DFT results

compound; symmetry; theory; remark; result
MgSb2Se4; C2/m; r²SCAN+rVV10; -; specific heat cv at 298 K 0.287 J/(g K)
YScIn2O6; R3; r2SCAN; -; "frequency of the most intense Raman mode 382 cm-1; area percentage of the strongest Raman peak 20; Raman scattering efficiency of the most intense mode 60 ×10⁻⁹ per cm per sr; total Raman scattering efficiency 300 ×10⁻⁹ per cm per sr; average electronic permittivity εel 4.23"
SrCa2Ag2Zn; C2/m; BEEF-vdW; doubtful: it includes the strain energy of another functional's geometry; ΔHf -0.27 eV per atom
La3Zn4Al4; Immm; r2SCAN; -; "elastic stiffness C11 91.1 GPa; elastic stiffness C12 41.5 GPa; elastic stiffness C13 57.2 GPa; elastic stiffness C22 134 GPa; elastic stiffness C23 40.0 GPa; elastic stiffness C33 124 GPa"
YMoGe3; P6_3/mmc; r2SCAN; -; "plasma frequency 2.92 eV; rms Fermi velocity ⟨v_F²⟩^(1/2) 4.64 ×10⁵ m/s; ρλ 28.1 ×10⁻¹⁶ Ω m²; ωp,min 2.24 eV; maximum plasma energy ħω_p 3.93 eV; product of resistivity and electron mean free path along the most favourable axis 14.8 ×10⁻¹⁶ Ω m²"
TaAl8; I4/mmm; PET-OMat-S (machine-learned potential); -; ΔHf -0.05 eV per atom
stage-1 rubidium graphite; -; HSE06 with spin–orbit coupling; -; "intrinsic electrical conductivity in the c direction divided by the relaxation time at 300 K 28 ×10¹⁸ per Ω m s; intrinsic electrical conductivity in the c direction divided by the relaxation time at 600 K 27 ×10¹⁸ per Ω m s; intrinsic electrical conductivity in the c direction divided by the relaxation time at 900 K 27 ×10¹⁸ per Ω m s"
Ca4Pd3Pt; P4/mmm; r2SCAN; -; "Ca 3d contribution to N(EF) in states per eV per Ca atom 0.21; Pd 4d contribution to N(EF) in states per eV per Pd atom 0.13; Pt 5d contribution to N(EF) in states per eV per Pt atom 0.15"
HfV6Sn4; R-3m; r2SCAN; -; volume per atom 17.3 A^3/atom
PdIn6Ga2O8; Fm-3m; r2SCAN; -; "elastic stiffness C11 255 GPa; elastic stiffness C12 80.5 GPa; elastic stiffness C44 44.3 GPa"
Ba4MgAu3; Pmm2; r2SCAN; -; "reflectivity at 450 nm 39 %; reflectivity at 550 nm 51 %; reflectivity at 633 nm 60 %; reflectivity at 650 nm 62 %"
La3Ga2; P4/mbm; r2SCAN; -; "imaginary part of the interband dielectric function at 0.5 eV 61; imaginary part of the interband dielectric function at 0.75 eV 57; imaginary part of the interband dielectric function at 1 eV 47; imaginary part of the interband dielectric function at 1.25 eV 31; imaginary part of the interband dielectric function at 1.5 eV 25; imaginary part of the interband dielectric function at 2 eV 15"